Simulation summary

monoclinic Ba3Cu2Ho2O10Pt [C2/m] | DFT (r2SCAN) | heat capacity at 50 K and constant volume 83 J/(mol K) | heat capacity at 100 K and constant volume 189 J/(mol K) | heat capacity at 200 K and constant volume 315 J/(mol K) | heat capacity at 298 K and constant volume 373 J/(mol K) | heat capacity at 600 K and constant volume 427 J/(mol K) | heat capacity at 1000 K and constant volume 441 J/(mol K)
cubic Cu6MgO8 [Fm-3m] | DFT (r2SCAN) | heat capacity at 50 K and constant volume 34 J/(mol K) | heat capacity at 100 K and constant volume 106 J/(mol K) | heat capacity at 200 K and constant volume 224 J/(mol K) | heat capacity at 298 K and constant volume 286 J/(mol K) | heat capacity at 600 K and constant volume 348 J/(mol K) | heat capacity at 1000 K and constant volume 364 J/(mol K)
cubic GaS8V4 [F-43m] | DFT (r2SCAN) | heat capacity at 50 K and constant volume 42 J/(mol K) | heat capacity at 100 K and constant volume 134 J/(mol K) | heat capacity at 200 K and constant volume 243 J/(mol K) | heat capacity at 298 K and constant volume 282 J/(mol K) | heat capacity at 600 K and constant volume 313 J/(mol K) | heat capacity at 1000 K and constant volume 320 J/(mol K)
C4H4CoN2O6V2 [C2/c] | r2SCAN+rVV10 | heat capacity at 50 K and constant volume 40 J/(mol K) | heat capacity at 100 K and constant volume 103 J/(mol K) | heat capacity at 200 K and constant volume 190 J/(mol K) | heat capacity at 298 K and constant volume 249 J/(mol K) | heat capacity at 600 K and constant volume 353 J/(mol K) | heat capacity at 1000 K and constant volume 408 J/(mol K)
Zn3As2O6 [Pbam] | DFT (r2SCAN) | heat capacity at 50 K and constant volume 52 J/(mol K) | heat capacity at 100 K and constant volume 109 J/(mol K) | heat capacity at 200 K and constant volume 176 J/(mol K) | heat capacity at 298 K and constant volume 213 J/(mol K) | heat capacity at 600 K and constant volume 254 J/(mol K) | heat capacity at 1000 K and constant volume 267 J/(mol K)
Cu2BeSiTe4 [I-42m] | r2SCAN+rVV10 | heat capacity at 50 K and constant volume 67.2 J/(mol K) | heat capacity at 100 K and constant volume 122.4 J/(mol K) | heat capacity at 200 K and constant volume 168.0 J/(mol K) | heat capacity at 298 K and constant volume 183.2 J/(mol K) | heat capacity at 600 K and constant volume 195.2 J/(mol K) | heat capacity at 1000 K and constant volume 197.6 J/(mol K)
hexagonal OPb3Zr5 [P63/mcm] | DFT (r2SCAN) | heat capacity at 50 K and constant volume 79.2 J/(mol K) | heat capacity at 100 K and constant volume 155.7 J/(mol K) | heat capacity at 200 K and constant volume 202.5 J/(mol K) | heat capacity at 298 K and constant volume 214.2 J/(mol K) | heat capacity at 600 K and constant volume 221.4 J/(mol K) | heat capacity at 1000 K and constant volume 223.2 J/(mol K)
BaF4 [P21/m] | DFT (r2SCAN) | heat capacity at 50 K and constant volume 31.0 J/(mol K) | heat capacity at 100 K and constant volume 66.5 J/(mol K) | heat capacity at 200 K and constant volume 100.0 J/(mol K) | heat capacity at 298 K and constant volume 112.0 J/(mol K) | heat capacity at 600 K and constant volume 121.0 J/(mol K) | heat capacity at 1000 K and constant volume 123.5 J/(mol K)
hexagonal Mo3O8Zn2 [P63mc] | r2SCAN+U | heat capacity at 50 K and constant volume 25 J/(mol K) | heat capacity at 100 K and constant volume 83 J/(mol K) | heat capacity at 200 K and constant volume 183 J/(mol K) | heat capacity at 298 K and constant volume 239 J/(mol K) | heat capacity at 600 K and constant volume 298 J/(mol K) | heat capacity at 1000 K and constant volume 315 J/(mol K)
hexagonal ordered MoTe1.5Se0.5 [P-6m2] | r2SCAN+rVV10 | heat capacity at 50 K and constant volume 21.3 J/(mol K) | heat capacity at 100 K and constant volume 46.8 J/(mol K) | heat capacity at 200 K and constant volume 65.4 J/(mol K) | heat capacity at 298 K and constant volume 70.2 J/(mol K) | heat capacity at 600 K and constant volume 73.5 J/(mol K) | heat capacity at 1000 K and constant volume 74.4 J/(mol K)
rhombohedral CoLa2O6Zn [R-3] | r2SCAN+U | heat capacity at 50 K and constant volume 36 J/(mol K) | heat capacity at 100 K and constant volume 92 J/(mol K) | heat capacity at 200 K and constant volume 166 J/(mol K) | heat capacity at 298 K and constant volume 202 J/(mol K) | heat capacity at 600 K and constant volume 235 J/(mol K) | heat capacity at 1000 K and constant volume 244 J/(mol K)
orthorhombic CrK3O4 [Fmm2] | r2SCAN+U | heat capacity at 50 K and constant volume 47.2 J/(mol K) | heat capacity at 100 K and constant volume 98.4 J/(mol K) | heat capacity at 200 K and constant volume 143.2 J/(mol K) | heat capacity at 298 K and constant volume 164.0 J/(mol K) | heat capacity at 600 K and constant volume 187.2 J/(mol K) | heat capacity at 1000 K and constant volume 195.2 J/(mol K)
hexagonal CuLa3Se7Sn [P63] | r2SCAN+rVV10 | heat capacity at 50 K and constant volume 125 J/(mol K) | heat capacity at 100 K and constant volume 222 J/(mol K) | heat capacity at 200 K and constant volume 275 J/(mol K) | heat capacity at 298 K and constant volume 288 J/(mol K) | heat capacity at 600 K and constant volume 296 J/(mol K) | heat capacity at 1000 K and constant volume 299 J/(mol K)
trigonal ordered Ge0.25Si0.75O2 [P3221] | DFT (r2SCAN) | heat capacity at 50 K and constant volume 6.6 J/(mol K) | heat capacity at 100 K and constant volume 17.4 J/(mol K) | heat capacity at 200 K and constant volume 34.5 J/(mol K) | heat capacity at 298 K and constant volume 45.9 J/(mol K) | heat capacity at 600 K and constant volume 63.3 J/(mol K) | heat capacity at 1000 K and constant volume 69.9 J/(mol K)
Na4BeAlSi4O12Cl [I-4] | DFT (r2SCAN) | heat capacity at 50 K and constant volume 60 J/(mol K) | heat capacity at 100 K and constant volume 166 J/(mol K) | heat capacity at 200 K and constant volume 301 J/(mol K) | heat capacity at 298 K and constant volume 386 J/(mol K) | heat capacity at 600 K and constant volume 501 J/(mol K) | heat capacity at 1000 K and constant volume 545 J/(mol K)
CrMoSiO6 [P42nm] | r2SCAN+U | heat capacity at 50 K and constant volume 7.2 J/(mol K) | heat capacity at 100 K and constant volume 36.0 J/(mol K) | heat capacity at 200 K and constant volume 103.5 J/(mol K) | heat capacity at 298 K and constant volume 148.5 J/(mol K) | heat capacity at 600 K and constant volume 199.8 J/(mol K) | heat capacity at 1000 K and constant volume 215.1 J/(mol K)
tetragonal Cd2CuGaTe4 [I-42m] | r2SCAN+rVV10 | heat capacity at 50 K and constant volume 94.4 J/(mol K) | heat capacity at 100 K and constant volume 155.2 J/(mol K) | heat capacity at 200 K and constant volume 186.4 J/(mol K) | heat capacity at 298 K and constant volume 193.6 J/(mol K) | heat capacity at 600 K and constant volume 197.6 J/(mol K) | heat capacity at 1000 K and constant volume 199.2 J/(mol K)
orthorhombic Cl4Os [Cmmm] | r2SCAN+rVV10 | heat capacity at 50 K and constant volume 33.0 J/(mol K) | heat capacity at 100 K and constant volume 68.0 J/(mol K) | heat capacity at 200 K and constant volume 102.0 J/(mol K) | heat capacity at 298 K and constant volume 113.5 J/(mol K) | heat capacity at 600 K and constant volume 121.5 J/(mol K) | heat capacity at 1000 K and constant volume 123.5 J/(mol K)
Y2Ag2SeS3 [Cm] | DFT (r2SCAN) | heat capacity at 50 K and constant volume 71.2 J/(mol K) | heat capacity at 100 K and constant volume 132.8 J/(mol K) | heat capacity at 200 K and constant volume 176.8 J/(mol K) | heat capacity at 298 K and constant volume 188.8 J/(mol K) | heat capacity at 600 K and constant volume 196.8 J/(mol K) | heat capacity at 1000 K and constant volume 198.4 J/(mol K)
orthorhombic CTa2 [Pnma] | DFT (r2SCAN) | heat capacity at 50 K and constant volume 12.9 J/(mol K) | heat capacity at 100 K and constant volume 33.3 J/(mol K) | heat capacity at 200 K and constant volume 49.8 J/(mol K) | heat capacity at 298 K and constant volume 59.1 J/(mol K) | heat capacity at 600 K and constant volume 69.6 J/(mol K) | heat capacity at 1000 K and constant volume 72.9 J/(mol K); vs lab value: CTa2 (hexagonal, P-3m1): heat capacity = 60.9 J/(mol K) (298 K)
Mg2C3 [Pnnm] | DFT (r2SCAN) | heat capacity at 50 K and constant volume 6.0 J/(mol K) | heat capacity at 100 K and constant volume 26.5 J/(mol K) | heat capacity at 200 K and constant volume 63.5 J/(mol K) | heat capacity at 298 K and constant volume 83.0 J/(mol K) | heat capacity at 600 K and constant volume 107.0 J/(mol K) | heat capacity at 1000 K and constant volume 116.5 J/(mol K)
Sr3Ta2O8 [C2/c] | DFT (r2SCAN) | heat capacity at 50 K and constant volume 48 J/(mol K) | heat capacity at 100 K and constant volume 118 J/(mol K) | heat capacity at 200 K and constant volume 208 J/(mol K) | heat capacity at 298 K and constant volume 255 J/(mol K) | heat capacity at 600 K and constant volume 303 J/(mol K) | heat capacity at 1000 K and constant volume 316 J/(mol K)
rhombohedral B6Ni12Sr [R-3m] | DFT (r2SCAN) | heat capacity at 50 K and constant volume 51 J/(mol K) | heat capacity at 100 K and constant volume 175 J/(mol K) | heat capacity at 200 K and constant volume 323 J/(mol K) | heat capacity at 298 K and constant volume 388 J/(mol K) | heat capacity at 600 K and constant volume 448 J/(mol K) | heat capacity at 1000 K and constant volume 464 J/(mol K)
monoclinic Cd3Sb3Tl2 [C2/m] | r2SCAN+rVV10 | heat capacity at 50 K and constant volume 129.6 J/(mol K) | heat capacity at 100 K and constant volume 174.4 J/(mol K) | heat capacity at 200 K and constant volume 192.8 J/(mol K) | heat capacity at 298 K and constant volume 196.0 J/(mol K) | heat capacity at 600 K and constant volume 198.4 J/(mol K) | heat capacity at 1000 K and constant volume 199.2 J/(mol K)
orthorhombic BO2TeY [Cmc21] | DFT (r2SCAN) | heat capacity at 50 K and constant volume 28.0 J/(mol K) | heat capacity at 100 K and constant volume 54.0 J/(mol K) | heat capacity at 200 K and constant volume 76.0 J/(mol K) | heat capacity at 298 K and constant volume 88.0 J/(mol K) | heat capacity at 600 K and constant volume 108.0 J/(mol K) | heat capacity at 1000 K and constant volume 117.5 J/(mol K)
monoclinic CeH2CP2O6 [C2/m] | r2SCAN+U | heat capacity at 50 K and constant volume 28 J/(mol K) | heat capacity at 100 K and constant volume 71 J/(mol K) | heat capacity at 200 K and constant volume 131 J/(mol K) | heat capacity at 298 K and constant volume 172 J/(mol K) | heat capacity at 600 K and constant volume 236 J/(mol K) | heat capacity at 1000 K and constant volume 268 J/(mol K)
triclinic O9P3Pd [P-1] | DFT (r2SCAN) | heat capacity at 50 K and constant volume 29 J/(mol K) | heat capacity at 100 K and constant volume 77 J/(mol K) | heat capacity at 200 K and constant volume 152 J/(mol K) | heat capacity at 298 K and constant volume 200 J/(mol K) | heat capacity at 600 K and constant volume 274 J/(mol K) | heat capacity at 1000 K and constant volume 303 J/(mol K)
monoclinic Ag2F8SrTi [P2/m] | DFT (r2SCAN) | heat capacity at 50 K and constant volume 84 J/(mol K) | heat capacity at 100 K and constant volume 157 J/(mol K) | heat capacity at 200 K and constant volume 232 J/(mol K) | heat capacity at 298 K and constant volume 262 J/(mol K) | heat capacity at 600 K and constant volume 288 J/(mol K) | heat capacity at 1000 K and constant volume 295 J/(mol K)
θ-Al2Cu | DFT (r2SCAN) | heat capacity at 50 K and constant volume 12.0 J/(mol K) | heat capacity at 100 K and constant volume 37.8 J/(mol K) | heat capacity at 200 K and constant volume 61.2 J/(mol K) | heat capacity at 298 K and constant volume 68.1 J/(mol K) | heat capacity at 600 K and constant volume 73.2 J/(mol K) | heat capacity at 1000 K and constant volume 74.1 J/(mol K); vs lab value: heat capacity = 73.56 J/(mol K) (290 to 373 K, mean over 17-100 C)
triclinic Fe9O10 [P-1] | r2SCAN+U | heat capacity at 50 K and constant volume 46 J/(mol K) | heat capacity at 100 K and constant volume 162 J/(mol K) | heat capacity at 200 K and constant volume 321 J/(mol K) | heat capacity at 298 K and constant volume 391 J/(mol K) | heat capacity at 600 K and constant volume 450 J/(mol K) | heat capacity at 1000 K and constant volume 466 J/(mol K)
orthorhombic F5RbS [Pnma] | DFT (r2SCAN) | heat capacity at 50 K and constant volume 52.5 J/(mol K) | heat capacity at 100 K and constant volume 81.9 J/(mol K) | heat capacity at 200 K and constant volume 121.8 J/(mol K) | heat capacity at 298 K and constant volume 143.5 J/(mol K) | heat capacity at 600 K and constant volume 165.2 J/(mol K) | heat capacity at 1000 K and constant volume 170.8 J/(mol K)
BaCoOsO6 [P312] | r2SCAN+U | heat capacity at 50 K and constant volume 34.2 J/(mol K) | heat capacity at 100 K and constant volume 69.3 J/(mol K) | heat capacity at 200 K and constant volume 128.7 J/(mol K) | heat capacity at 298 K and constant volume 165.6 J/(mol K) | heat capacity at 600 K and constant volume 206.1 J/(mol K) | heat capacity at 1000 K and constant volume 217.8 J/(mol K)